Rh2ZnPdBi8 (I4/mmm) by DFT-LDA (remark: doubtful: it includes the strain energy of another functional's geometry) → E_mix (ref. RhPdBi4 and RhZnBi4, both P4/mmm) -14.23 meV per atom